Cr₃Zr₄N₇ (space group No. 12) by LDA (remark: another spin order may be lower) => magnetic moment 7.38 μB per formula unit
Sc₂MgS₄ thiospinel by r2SCAN+rVV10 => magnetic moment 0.00 μB per formula unit